Simulation summary

Calculations on La3Co2NiSn3 in P-62m, #189 with MACE-MPA-0 (machine-learned potential) (remark: without LO-TO splitting) yield a highest zone-center phonon of 166 cm-1.

With r²SCAN+rVV10, we obtain for SiH3Te in P-1, #2 a hole mass (along b) of 0.032 m_e, a hole mass (at 20° from [10−1]) of 12 m_e and a hole mass (at 5° from [101]) of 27 m_e.

Calculations on Sc5Se4S in Immm, #71 with r²SCAN yield a unscreened plasma energy of free electrons of 5.31 eV, a least unscreened plasma energy over polarisations of 4.80 eV, a lowest plasmon of 2.53 eV, a width of clear window above plasmon of 0.00 eV, a plasmonic quality −ε1/ε2 at 633 nm of 1.4 and a sunlight absorbed by an opaque piece of 36 %.

With r²SCAN, we obtain for amorphous Co64Zr17B12Fe7 (remark: a learned potential made the glass) a density of 7.962 g/cm³ and a formation energy of -0.066 eV/atom.

Calculations on Cs2MnP2Se6 in P21/c, #14 with r²SCAN+rVV10 yield an electron effective mass of 2.20 m_e.

Calculations on La2Mg4RhCu in Amm2 with r²SCAN yield a mean Bader charge (La) of 1.09 e, a mean Bader charge (Mg) of 0.94 e, a mean Bader charge (Rh) of -3.34 e and a mean Bader charge (Cu) of -2.60 e.

Calculations on the B_Si–Mg_Si pair in β-trisilicon tetranitride in P63/m, #176 with HSE06 yield a metastable transition level above valence band (0/-1) of 1.08 eV, a metastable transition level below conduction band (0/-1) of 4.70 eV, a metastable transition level above valence band (-1/-2) of 1.06 eV and a metastable transition level below conduction band (-1/-2) of 4.72 eV.

Calculations on Mg3Hg3Se2Te4 in P3m1, #156 with MACE-MPA-0 (machine-learned potential) yield a bulk modulus of 35 GPa.

Calculations on Ba6S5Te in C2/m (+6.75% shear strain between [001] and [010]) with PBEsol yield a lowest optical phonon at the zone centre (negative if imaginary) of 57.07 cm⁻¹, a mean electronic relative permittivity of 5.282 and a long-wavelength refractive index (mean over directions) of 2.298.

With r²SCAN, we obtain for CuAl in P213 (remark: elastically unstable) an elastic constant (C11) of 117 GPa, an elastic constant (C12) of 130 GPa and an elastic constant (C44) of 4.6 GPa.

Calculations on Y3Al2Ge4 in C2/m, #12 with r²SCAN yield a shear modulus of 50.6 GPa, a Young's modulus of 125 GPa, a Poisson ratio of 0.24, a density of 5.22 g/cm³, a hydrostatic bulk modulus of 78.3 GPa and a universal anisotropy index of 0.46.

Calculations on Pd3Cu4Ag in I4/mmm with r²SCAN yield an absorption of a small sphere in water (400 to 700 nm) of 21 μm²/μm³ and an absorption of a small sphere in water (700 to 1350 nm) of 4.3 μm²/μm³.

Calculations on Ti2TaRu5B2 in P4/mbm, #127 with r²SCAN (remark: metallic, and in good metals electrons carry most of the heat) yield a bulk over shear modulus of 1.92, a longitudinal sound speed of 6.71 km/s, a transverse sound speed of 3.72 km/s, a mean sound speed of 4.15 km/s, a Debye temperature of 525 K and a minimum lattice thermal conductivity of 1.4 W/(m K).

With mBEEF, we obtain for BeZnS2 in P-4m2, #115 (+3% uniaxial deformation along [001]) an energy relative to the unstrained cell of 4.084 meV/atom and a uniaxial stress, positive in tension of 2.461 GPa.

With GFN1-xTB (tight binding), we obtain for Pb2SeTe in R-3m, #166 ((0001) plane strained biaxially by +1.5%) (remark: without LO-TO splitting) a highest zone-center phonon of 182 cm-1.

With r²SCAN, we obtain for Ti3GaC in P2/m, #10 a mean Bader charge (Ti) of 1.19 e, a mean Bader charge (Ga) of -1.32 e and a mean Bader charge (C) of -2.23 e.